{"formula": "CdGeO3 ilmenite", "sg": "R-3, No. 148", "xc": "r2SCAN meta-GGA", "unit-cell volume (hexagonal axes) [Å³]": 339.6, "number of formula units Z": 6, "volume per atom [Å³]": 11.32}
{"formula": "trigonal GaBP2", "sg": "P3m1, No. 156", "xc": "r2SCAN meta-GGA", "volume of the unit cell (4 atoms) [Å³]": 63.04}
{"formula": "trigonal ZrSc2Sr3O9", "sg": "P-3m1, No. 164", "xc": "r2SCAN meta-GGA", "volume of the conventional unit cell (15 atoms) [Å³]": 211.0}
{"formula": "trigonal ZnMn2As2", "sg": "P-3m1, No. 164", "xc": "PBE0", "volume of the unit cell (Z = 1) [Å³]": 101.8}
{"formula": "tetragonal MgCa2Ba", "sg": "P4/mmm, No. 123", "xc": "vdW-DF-cx", "unit cell volume (Z = 1) [Å³]": 160.6}
{"formula": "orthorhombic Al3Co3CuTa2", "sg": "Amm2, No. 38", "xc": "GGA-PBEsol", "volume of the unit cell (18 atoms) [Å³]": 239.0}
{"formula": "marcasite-type RuP2", "sg": "Pnnm", "xc": "PET-MAD-S 1.6 (machine-learned potential)", "conventional cell volume [Å³]": 87.84, "number of atoms in the cell": 6}
{"formula": "monoclinic PuPm2Sr3N6", "sg": "C2/m, No. 12", "xc": "r2SCAN meta-GGA", "unit cell volume (Z = 2) [Å³]": 404.6}
{"formula": "spinel Co2ZnO4", "xc": "r2SCANh", "unit cell volume (56 atoms) [Å³]": 519.1, "volume per atom [Å³]": 9.270}
{"formula": "VPd", "sg": "Pmma", "xc": "AM05", "unit-cell volume (Z = 2) [Å³]": 54.34, "volume per atom [Å³]": 13.59}
{"formula": "rhombohedral Pb2SSe", "sg": "R-3m, No. 166", "xc": "GGA-PBE", "unit cell volume (hexagonal axes) [Å³]": 341.8, "number of atoms in the cell": 12}
{"formula": "monoclinic Al2Sc4O9", "sg": "P2_1/c, No. 14", "xc": "GGA-PBEsol", "cell volume (Z = 4) [Å³]": 684.0}
{"formula": "orthorhombic TiAg2Tl2Se4", "sg": "C222, No. 21", "xc": "r2SCAN+rVV10", "volume of the unit cell (Z = 2) [Å³]": 483.8, "volume per atom [Å³]": 26.88}
{"formula": "monoclinic AuAs3O8", "sg": "C2/m, No. 12", "xc": "HSE12s", "conventional cell volume [Å³]": 356.5, "number of formula units Z": 2}
{"formula": "tetragonal MgCa3Se4", "sg": "P4/mmm, No. 123", "xc": "r2SCAN+rVV10", "unit cell volume [Å³]": 196.1, "number of atoms in the cell": 8}
{"formula": "LiTiPt6", "sg": "P4/mmm", "xc": "GGA-PBEsol", "cell volume V [Å³]": 114.8, "number of formula units Z": 1}
{"formula": "orthorhombic HfWO4", "sg": "Pnc2, No. 30", "xc": "GGA-PBEsol", "unit cell volume [Å³]": 139.5, "number of formula units Z": 2}
{"formula": "tetragonal Bi3Ag3NiSc", "sg": "I4/mmm, No. 139", "xc": "r2SCAN+rVV10", "cell volume V (32 atoms) [Å³]": 733.8}
{"formula": "Li8SnO6", "sg": "P63cm", "xc": "DFT-LDA", "volume of the conventional unit cell (Z = 2) [Å³]": 280.4, "volume per atom [Å³]": 9.345}
{"formula": "Sr8CoIrAu2", "sg": "I4/mmm", "xc": "r2SCAN meta-GGA", "remark": "doubtful: the cell isn't fully relaxed", "cell volume [Å³]": 854.9, "number of atoms in the cell": 24}
{"formula": "2H-SiC", "xc": "MEAM (force field)", "unit cell volume (4 atoms) [Å³]": 41.40}
{"formula": "monoclinic Re2S3Te", "sg": "Pm, No. 6", "xc": "rev-vdW-DF2", "unit-cell volume [Å³]": 120.7, "number of formula units Z": 1, "volume per atom [Å³]": 20.11}
{"formula": "Zr2Se", "sg": "P63/mmc", "xc": "GFN1-xTB (tight binding)", "remark": "doubtful: it relaxed to a cell whose proportions differ from the given one's by over 8%", "volume of the unit cell (Z = 2) [Å³]": 161.5}
{"formula": "monoclinic CuRh2Ir2", "sg": "Cm, No. 8", "xc": "HISS", "unit cell volume (Z = 2) [Å³]": 132.5, "volume per atom [Å³]": 13.25}
{"formula": "hexagonal ZnYSi", "sg": "P6_3/mmc, No. 194", "xc": "r2SCAN meta-GGA", "cell volume (6 atoms) [Å³]": 117.2}
{"formula": "rhombohedral VBO3", "sg": "R-3, No. 148", "xc": "GGA-PBEsol", "remark": "not the ground state", "cell volume V (hexagonal axes, 30 atoms) [Å³]": 265.0, "volume per atom [Å³]": 8.834}
{"formula": "monoclinic SnHfS2Se2", "sg": "Pm, No. 6", "xc": "PBE+D3(BJ)", "volume of the conventional unit cell [Å³]": 143.6, "number of atoms in the cell": 6}
{"formula": "V9O22", "sg": "P21", "xc": "r2SCAN+U", "conventional cell volume (62 atoms) [Å³]": 751.4}
{"formula": "cubic GaTa3", "sg": "Pm-3n, No. 223", "xc": "r2SCAN meta-GGA", "cell volume V (Z = 2) [Å³]": 137.8}
{"formula": "Li2PtIn", "sg": "F-43m", "xc": "GGA-PBEsol", "unit-cell volume (Z = 4) [Å³]": 249.1}
{"formula": "hexagonal MoWSe2Te2", "sg": "P-6m2, No. 187", "xc": "vdW-DF-C09", "unit cell volume (6 atoms) [Å³]": 134.6, "volume per atom [Å³]": 22.43}
{"formula": "SrBiF5", "sg": "C2/c", "xc": "GGA-PBE", "unit cell volume (28 atoms) [Å³]": 423.6, "volume per atom [Å³]": 15.13}